Computed values

Task: estimate the r²SCAN+rVV10 result for Be2NOF5 (P3).
Answer: volume of the unit cell 104.2 Å³ and number of atoms in the cell 9

Q: What does DFT (r2SCAN) give for hexagonal LuHfNi2P2 (P63/mmc, hexagonal)?
A: The unit cell volume (Z = 2) is 181.1 Å³.

Task: estimate the DFT (r2SCAN) result for Eu2TaN3 (Cmc21).
Answer: cell volume V 426.0 Å³ and number of atoms in the cell 24

Task: estimate the DFT (r2SCAN) result for monoclinic V8CrAl2 (C2/m, monoclinic).
Answer: unit-cell volume 300.7 Å³ and number of formula units Z 2

Q: What does DFT (PBE) give for trigonal HfSi5C6 (P3m1, trigonal)?
A: The cell volume V (12 atoms) is 136.5 Å³.

Q: What does PET-OMat-S (machine-learned potential) give for trigonal MgZn5O6 (P3m1, trigonal)?
A: The unit cell volume is 148.6 Å³ and the number of atoms in the cell is 12.

Q: What does DFT (r2SCAN) give for tetragonal MoReO6 (P4/mmm, tetragonal)?
A: The cell volume V (8 atoms) is 107.0 Å³.

Q: What does r²SCAN+U+rVV10 give for monoclinic V3SBr4Cl3 (Cm, monoclinic)?
A: The volume of the unit cell is 529.8 Å³ and the number of formula units Z is 2.

Q: What does DFT (r2SCAN) give for tetragonal ZnTaNi2 (P4/mmm, tetragonal)?
A: The unit cell volume is 51.24 Å³ and the number of atoms in the cell is 4.

Q: What does PET-OMat-S (machine-learned potential) give for orthorhombic In2SbAs (I212121, orthorhombic)?
A: The volume of the unit cell is 1054 Å³ and the number of atoms in the cell is 32.

Q: What does MACE-MPA-0 (machine-learned potential) give for tetragonal ScCoGa5 (P4/mmm, tetragonal)?
A: The unit cell volume is 114.1 Å³, the number of formula units Z is 1 and the volume per atom is 16.29 Å³.

Task: estimate the r²SCAN+SOC result for HfAg (P4/nmm).
Answer: volume of the conventional unit cell 77.09 Å³ and number of formula units Z 2

Task: estimate the Stillinger-Weber (force field) result for Zn8S5Se3 (P3m1).
Answer: unit cell volume 335.4 Å³ and number of formula units Z 1

Task: estimate the DFT (PBEsol) result for CoRuSi4 (P4/mmm).
Answer: unit-cell volume 81.88 Å³, number of formula units Z 1 and volume per atom 13.65 Å³

Q: What does rVV10 give for monoclinic Na2CdSnS4 (C2, monoclinic)?
A: The volume of the unit cell (Z = 2) is 432.2 Å³.

Q: What does DFT (r2SCAN) give for hexagonal LaOs3B2 (P6/mmm, hexagonal)?
A: The volume of the unit cell (Z = 1) is 82.92 Å³.

Q: What does r²SCAN+rVV10 give for triclinic Ba15TiP48 (P1, triclinic)?
A: The unit cell volume (64 atoms) is 1583 Å³ and the volume per atom is 24.73 Å³.

Q: What does DFT (PBE) give for monoclinic Ta5Cu3Si5 (Cm, monoclinic)?
A: The unit cell volume is 378.6 Å³ and the number of atoms in the cell is 26.

Task: estimate the PET-OMat-S+D3(BJ) (machine-learned potential) result for Be3Se2S (C2/m).
Answer: unit cell volume (24 atoms) 405.4 Å³

Task: estimate the AM05 result for tetragonal LiNi2As2 (I4/mmm, tetragonal).
Answer: unit-cell volume (Z = 2) 149.6 Å³

Q: What does r²SCAN+rVV10 give for orthorhombic Nd6Zn5 (Immm, orthorhombic)?
A: The cell volume V is 569.4 Å³, the number of atoms in the cell is 22 and the volume per atom is 25.88 Å³.

Task: estimate the EAM (force field) result for W7Ag (Cmmm).
Answer: volume of the unit cell (16 atoms) 259.2 Å³

Q: What does PBE+U give for orthorhombic NaNiZrF7 (Cmcm, orthorhombic)?
A: The volume of the unit cell is 567.2 Å³ and the number of formula units Z is 4.

Task: estimate the DFT (PBEsol) result for orthorhombic Ta2W2CN3 (Fmm2, orthorhombic).
Answer: unit cell volume 333.5 Å³ and number of formula units Z 4